In2P4SnZn in I-42m, No. 121 was studied in a model fitted to full electron-phonon transport (PBEsol, on bands fitted to HSE06's, with spin-orbit coupling), where its peak directionally averaged thermoelectric power factor for holes, predicted by a model fit to full matrix elements equals 27 μW/(cm K²).
C5Nb2Ta2V in R3m, No. 160 (+0.75% (0001) biaxial strain) was studied in rMS-RPBEl, where its computed electronic band gap equals 0.00 eV.
Zr6C2N3O in C2/m was studied in r2SCAN, where its average DOS within approximately ±0.4 eV of the Fermi level equals 0.261 states/eV per atom, its polycrystalline shear modulus in the Voigt-Reuss-Hill approximation equals 155.9 GPa, its E_Hill equals 383.6 GPa, its ΔE_mix vs. C2/m Zr6C5O and C2/m Zr6N5O equals -39.34 meV atom⁻¹, its polycrystalline Poisson's ratio ν (Hill average) equals 0.231 and its longitudinal sound velocity vl (polycrystalline) equals 7.971 km/s.
Within r²SCAN+rVV10, cubic Si(111) on cubic Ge(111) is found to have a work per unit area to separate the interface into two free surfaces of 3.20 J m-2 and a shortest nearest-neighbor distance across the interface of 2.40 Å.
Within r2SCAN, La2O7Zr2 in Cmc21, No. 36 is found to have a ρ of 5.83 g/cm^3. In experiments on La2O7Zr2 (Fd-3m), the density is 6.05 g/cm³.
InTe2Y3 in Immm, No. 71 was studied in r²SCAN+rVV10, where its indium electric field gradient (Vzz) equals 10.0 ×10²¹ V/m², its indium electric field gradient (EFG) asymmetry parameter equals 0.38, its magnitude of e²qQ/h at the In site equals 187 MHz, its In NQR frequency ν_NQR (highest line) equals 30.8 MHz, its tellurium electric field gradient (Vzz) equals -1.78 ×10²¹ V/m² and its tellurium electric field gradient (EFG) asymmetry parameter equals 0.82.
Within r2SCAN, AgBaGeNaS4 in I-4, No. 82 is found to have a bulk modulus B of 43 GPa.
PdSc in Pm-3m, No. 221 was studied in r2SCAN, where its scattering efficiency of the strongest Raman line equals 0 ×10⁻⁹ per cm per sr and its spectrally integrated Raman efficiency (all bands) equals 0 ×10⁻⁹ per cm per sr.
Within r²SCAN+rVV10, a-Zr–Hf–La–O–N (21.6 at.% Zr, 10 at.% Hf, 5.6 at.% La, 45.2 at.% O and 17.6 at.% N) (remark: a learned potential made the glass) is found to have a Cahill-Pohl minimum thermal conductivity at 300 K of 0.94 W m-1 K-1, a Cahill-Pohl lower limit to the thermal conductivity at high T of 1.1 W m-1 K-1, a vL of 5.31 km/s and a transverse speed of sound of 2.75 km/s.
Within PET-OMat-S (machine-learned potential), Nb6MoPt in Pm-3 (remark: without LO-TO splitting) is found to have an ω_max(Γ) of 281 1/cm.
Cl5K4Tl in I4/m, No. 87 was studied in r²SCAN+rVV10, where its pressure coefficient of the band gap dE_g/dP equals -55.6 meV/GPa, its computed ∂Eg/∂(ln V) equals 1.21 eV, its computed hydrostatic deformation potential of the lowest direct gap (dE/d ln V) equals 1.19 eV and its B equals 21.7 GPa.
Fe in Cmcm, No. 63 was studied in r2SCAN, where its unscreened Drude plasma energy equals 7.12 eV, its lowest unscreened intraband plasma energy over electric-field directions equals 7.00 eV, its −Re(ε)/Im(ε) at a wavelength of 633 nm equals 0.04, its total solar absorptance of an opaque surface equals 36 % and its VLT (10 nm film) equals 22 %. Experiment gives Fe (Im-3m) a plasma energy of 3.94 eV (from infrared Drude fit, optical).
Hg4OS3 in P-43m, No. 215 was studied in r2SCAN, where its cell volume per atom equals 23.7 A^3/atom.
Within r2SCAN, MnCoRhGe in F-43m is found to have a bulk modulus B of 198 GPa.
A sulfur-on-arsenic antisite defect in luzonite (AsCu3S4) (optimal growth conditions for forming the defect) was studied in r²SCAN with HSE06 band edges (remark: further charges may be stable), where its defect formation energy of the -1 charge state for EF at the valence band edge equals 2.06 eV.
Within HSE06, Mn2V3Sb(PO4)6 in P1 is found to have a magnitude of the largest Mn magnetic moment within atomic spheres of 4.34 μB and a magnitude of the largest V magnetic moment within atomic spheres of 1.53 μB.
Zr15VO32 in P1 was studied in r²SCAN+U (remark: without LO-TO splitting), where its ω_max(Γ) equals 797 1/cm.
Within r2SCAN, CaNiGe3 in I4mm is found to have an interband imaginary permittivity ε″ at 0.5 eV of 52, an interband imaginary permittivity ε″ at 0.75 eV of 47, an interband imaginary permittivity ε″ at 1 eV of 44, an interband imaginary permittivity ε″ at 1.25 eV of 23, an interband imaginary permittivity ε″ at 1.5 eV of 18 and an interband imaginary permittivity ε″ at 2 eV of 24.
Fluorine at the selenium position in Mg3SeTe2 in Cc, No. 9 was studied in r²SCAN+rVV10 with HSE06 band edges, where its zero-phonon transition energy for hole capture by the q = 0 defect equals 2.32 eV, its dFC (hole capture, initial charge state 0) equals 1.14 eV, its mean phonon energy ħω for hole capture at q = 0 equals 22 meV, its lower limit of the Huang-Rhys parameter for hole capture at q = 0 equals 52.4, its classical activation barrier to radiationless hole capture at a centre of charge 0 equals 0.31 eV and its emission peak energy for radiative hole capture in charge state 0 equals 1.18 eV.
CsF6Fe3O6Se2 in P-3m1, No. 164 (at a temperature of 300 K) was studied in r²SCAN+U, where its 50% quantile of the κL-weighted phonon frequency distribution equals 77 1/cm and its 90% quantile of the κL-weighted phonon frequency distribution equals 233 1/cm.
CeK4Pu3S8 in R-3m, No. 166 was studied in r²SCAN+rVV10, where its E_VBM − E_VBM(opposite spin) equals 2.19 eV and its opposite-spin CBM relative to the overall CBM equals 0.84 eV.
Within Stillinger-Weber (force field), ordered Zn0.5Hg0.5S in Pmn21, No. 31 (+0.75% (001) biaxial strain) (remark: without LO-TO splitting) is found to have an ω_max(Γ) of 535 1/cm.
Within r²SCAN+U, tetragonal spinel Mn3O4 (at a temperature of 300 K) is found to have a 3rd-order/2nd-order force ratio in percent for thermal displacements with classical statistics of 17, a percentage share of four-phonon interactions in the scattering of heat-conducting phonons of 5 and a percent of lattice heat conduction due to interband phonon tunneling of 4.
Within HSE06, a nitrogen–silicon divacancy in β-N4Si3 in P63/m, No. 176 (remark: shallow levels aren't counted) is found to have a highest thermodynamically stable charge state of 2 e and a most negative stable charge state of -3 e.
Mn2S3 in R-3c, No. 167 was studied in HSE06, where its total magnetic moment per atom equals 0.00 Bohr magnetons per atom.
Ge3Hf3Ni in C2/m, No. 12 was studied in r2SCAN, where its bulk modulus B equals 154 GPa.
Phosphorus at the sulfur position (site 2 of 4) in MoNb2S8V in P-6m2, No. 187 (substituted fraction x = 1/24) was studied in PBEsol+DMFT, where its largest persistent d-electron local moment in the paramagnet equals 0.564 μB and its max. instantaneous d moment equals 1.838 μB.
Within r²SCAN+rVV10, RaZn2As2 in I4/mmm is found to have a total magnetic moment per atom of 0.00 Bohr magnetons per atom.
PuOsH5 in Cmcm was studied in r2SCAN, where its convex hull distance ΔE_hull equals 0.0 meV atom⁻¹, its crystal binding energy relative to isolated atoms equals 3.68 eV atom⁻¹, its ρ equals 11.37 g/cm^3 and its SOC-corrected formation energy equals -0.349 eV atom⁻¹.
The zinc vacancy in Ga3N3OZn in P1, No. 1 (1a (0.16, 0.82, 0.25)) was studied in HSE06, where its E(-/2-) - E_VBM equals 1.79 eV and its E_CBM - E(-/2-) equals 0.82 eV.
RhZr2 in Cmcm, No. 63 was studied in r2SCAN, where its plasma energy ħω_p equals 4.06 eV, its RMS Fermi velocity equals 3.96 ×10⁵ m/s, its λ × ρ0 equals 12.9 ×10⁻¹⁶ Ω m², its plasma frequency along the direction where it is lowest equals 2.53 eV, its plasma frequency along the direction where it is highest equals 5.08 eV and its product of bulk resistivity and mean free path (ρ0λ) along the optimal axis equals 8.48 ×10⁻¹⁶ Ω m².
Within r²SCAN+rVV10 with HSE06 band edges, antimony at the selenium position in GaSe in P-6m2, No. 187 (2i site at (2/3, 1/3, 0.15)) is found to have an emission FWHM at 300 K for electron capture in charge state 0 of 0.27 eV.